Simulation summary

AgRhF4 (P21/c); DFT (r2SCAN); nearest neighbours (Rh–F): 1.97 Å; nearest neighbours (Ag–F): 2.30 Å
V5Ge3C (P63/mcm); DFT (r2SCAN); nearest neighbours (V–C): 2.06 Å; nearest neighbours (V–Ge): 2.53 Å
O5 Pd1 Pm2 Ra1 (No. 127); DFT (r2SCAN); nearest neighbours (Pd–O): 2.01 Å; nearest neighbours (Pm–O): 2.32 Å; nearest neighbours (Ra–O): 2.97 Å
La2NiRh3Ga4 (P-4m2); DFT (r2SCAN); nearest neighbours (Ni–Ga): 2.45 Å; nearest neighbours (Rh–Ga): 2.45 Å; nearest neighbours (La–Ga): 3.27 Å
ordered Hf0.5Ti0.5Si (No. 31); DFT (r2SCAN); nearest neighbours (Si–Si): 2.42 Å; nearest neighbours (Ti–Si): 2.57 Å; nearest neighbours (Hf–Si): 2.67 Å
Co1 Nb1 Ni4 (No. 216); DFT (r2SCAN); nearest neighbours (Ni–Ni): 2.30 Å; nearest neighbours (Co–Ni): 2.72 Å; nearest neighbours (Nb–Ni): 2.72 Å
C8H12Cl6CuN4S2 (P-1); r²SCAN+rVV10; nearest neighbours (H–Cl): 2.17 Å; nearest neighbours (Cu–Cl): 2.24 Å
In4 Mg5 (No. 139); DFT (r2SCAN); nearest neighbours (In–In): 3.17 Å; nearest neighbours (Mg–In): 3.18 Å